First-principles data

## Mo2CoB2 (space group Immm)
r²SCAN+rVV10 results
unit cell volume: 100.8 Å³
number of formula units Z: 2

## BaPt₂In₅ (space group #71)
r2SCAN results
conventional cell volume: 391.4 Å³
number of atoms in the cell: 16
volume per atom: 24.46 Å³

## InAlO2 (space group R-3m)
CHGNet 0.3.0 (machine-learned potential) results
volume of the conventional unit cell (hexagonal axes): 148.1 Å³
number of formula units Z: 3

## Ge₇Si₅ (space group #156)
GFN1-xTB (tight binding) results
conventional cell volume (12 atoms): 279.3 Å³
volume per atom: 23.28 Å³